Simulation summary

| formula | symmetry | theory | remark | result |
|---|---|---|---|---|
| Re2Co4TlGa | R-3m, rhombohedral | PET-OMat-S (machine-learned potential) | not the ground state | unit cell volume (hexagonal axes) 329.4 Å³; number of formula units Z 3 |
| Mg14CoNi | Amm2, orthorhombic | r2SCAN | - | unit cell volume 642.9 Å³; number of atoms in the cell 32 |
| Ta6Nb6Pd3Pt | R3, rhombohedral | PBEsol | - | unit cell volume (hexagonal axes) 810.7 Å³; number of formula units Z 3 |
| Na2LiDyCl6 | R3, rhombohedral | r2SCAN+rVV10 | - | unit cell volume (hexagonal axes) 734.4 Å³; number of atoms in the cell 30 |
| Rb3TaSe4 | P-421c, tetragonal | PBE | - | unit cell volume 609.4 Å³; number of atoms in the cell 16; volume per atom 38.09 Å³ |
| Y6Al3O | Cmc21, orthorhombic | r2SCAN+rVV10 | - | unit cell volume (Z = 4) 1015 Å³ |
| W7Se22 | P1, triclinic | r2SCAN+rVV10 | - | unit cell volume 721.8 Å³; number of formula units Z 1 |
| Nd3GaO6 | Cmc21, orthorhombic | r2SCAN | - | unit cell volume (Z = 4) 598.0 Å³ |
| BaCuSeF | P4/nmm | PBE0 | - | unit cell volume (8 atoms) 165.0 Å³ |
| Fe2Ga | Pnma, orthorhombic | r2SCAN | - | unit cell volume (12 atoms) 149.3 Å³ |
| KUCl5 | C2/c | r2SCAN+U | - | unit cell volume (28 atoms) 982.8 Å³ |
| Ga3AlP2As2 | Pmm2, orthorhombic | PET-OMat-S (machine-learned potential) | - | unit cell volume 178.0 Å³; number of formula units Z 1 |